Sr2IrAuN [P4/mmm] by DFT (r2SCAN) -> n(Ir 5d) per atom summed over filled states 7.8, normalized first moment of the occupied Ir 5d projected density of states about EF -2.90 eV, n(Au 5d) per atom summed over filled states 9.9, normalized first moment of the occupied Au 5d projected density of states about EF -4.53 eV, n(N 2p) per atom summed over filled states 4.3, normalized first moment of the occupied N 2p projected density of states about EF -5.11 eV
inverse perovskite Sr3GeO [Pnma], V_Sr, 4c lattice site at (0.01, 0.25, 0.06) in reduced coordinates by r²SCAN+rVV10 with HSE06 band edges (remark: From another starting structure this defect rearranged the whole cell, so a lower form exists, its energies are upper limits, and its levels may be wrong) -> (0/-) defect level above the top of the valence band 0.01 eV, (0/-) defect level below the bottom of the conduction band 0.73 eV, (-/2-) defect level above the top of the valence band 0.02 eV, (-/2-) defect level below the bottom of the conduction band 0.71 eV
R-3 CrGeTe3(0001) on P63mc InN(10-10) by r²SCAN+rVV10 with HSE06 band edges -> valence band offset (CrGeTe3 relative to InN) 0.411 eV
Hf2ZrTiS8 [P1] by r²SCAN+D3(BJ) -> length of lattice vector a 7.191 angstrom, b-axis lattice constant 7.187 angstrom, unit-cell edge length c 12.17 angstrom